{"formula": "Cu3AsS4", "sg": "I-42m, no. 121", "case": "substitutional Pt on the Cu site (PtCu) (site 1 of 2), 1 in 12", "xc": "DFT-PBEsol", "N(E) within ~0.4 eV of EF [states/eV per atom]": 0.340}
{"formula": "rhombohedral Sb2TeSe2(0001) grown on cubic GeTe(111)", "xc": "r²SCAN+rVV10", "separation work [J/m²]": 0.45, "minimum interfacial distance [Å]": 3.21}
{"formula": "CoFrP", "sg": "C2/m, no. 12", "xc": "r²SCAN+rVV10", "energy above the convex hull [meV atom⁻¹]": 87, "density [g/cm^3]": 5.63, "E_form (SOC) [eV per atom]": -0.368}
{"formula": "ErAsTe", "sg": "Pnma, no. 62", "xc": "DFT (r2SCAN)", "elastic tensor component C44 [GPa]": 49.5, "elastic tensor component C55 [GPa]": 42.0, "elastic tensor component C66 [GPa]": 69.8}